Calculated properties

DFT-HSE06 gives Ti3CoS6 (R-3) an electronic density of states near the Fermi level (within about 0.4 eV) of 0.442 states/eV per atom.

r²SCAN+rVV10 predicts that a tin monoxide/mercuric iodide heterobilayer has a binding energy E_b of 8.42 meV/Å², a d_int of 3.88 angstrom and an interface dipole of -0.0772 eV.

DFT-r2SCAN predicts that Sc2Zr4Ti (#160) has a ħω_p of 2.78 eV, a root-mean-square Fermi velocity of 2.60 ×10⁵ m/s, an electrical resistivity times electron MFP of 18.2 ×10⁻¹⁶ Ω m², a smallest principal plasma frequency of 1.91 eV, a maximum plasma frequency of 3.12 eV and a ρλ along the most favorable axis of 14.7 ×10⁻¹⁶ Ω m².

PBEsol0 predicts that Sc3TaO7 (C2221) has a computed band gap E_g of 5.84 eV.

DFT-r2SCAN gives AgScS2 (#109) a computed band gap E_g of 0.79 eV.

DFT-r2SCAN predicts that ZnTa2O5 (#65) has an enthalpy of formation of -2.66 eV/atom.

DFT-r2SCAN gives Ca2ScPd2 (#127) a density of states at the Fermi level of 0.64 per eV per atom.

r²SCAN+rVV10 gives Ac3AsS5Cl2 (#9) an average volume of actinium atoms by Bader partitioning of 23.9 Å^3, an average volume of arsenic atoms by Bader partitioning of 19.4 Å^3, an average volume of sulfur atoms by Bader partitioning of 28.9 Å^3 and an average volume of chlorine atoms by Bader partitioning of 31.2 Å^3.

DFT-PBEsol gives RuPtCoAl3 (P4mm) (-3% biaxial strain in the (001) plane) an electronic density of states near the Fermi level (within about 0.2 eV) of 0.426 states/eV per atom, a spin polarisation of the electronic states near the Fermi level of 11.77 %, a maximum local spin moment of 0.226 μB, a total energy per atom referenced to zero strain of 26.25 meV/atom and a mean in-plane normal stress in the tension-positive convention of -10.68 GPa.

DD-RSH-CAM predicts that As on S's site in BaS3 (P-421m) (site 2c at 0 0.5 0.21) has a (0/+) defect level above the top of the valence band of 0.69 eV, a (0/+) defect level below the bottom of the conduction band of 2.23 eV, a (-/0) defect level above the top of the valence band of 1.59 eV and a (-/0) defect level below the bottom of the conduction band of 1.33 eV.

TASK gives Se2I2BrCl (#1) a computed band gap E_g of 1.37 eV.

DFT-HSE06 predicts that the (11-20) face of YScCSe (#186) (film thickness 3.6 Å) has a computed band gap E_g of 2.10 eV.